Simulation summary

ZnIn2GeN4 [Pc] by r2SCAN => magnetic moment per formula unit 0.00 μB
palladium dioxide [C2/m] by r2SCAN => magnetic moment 0.00 μB/formula unit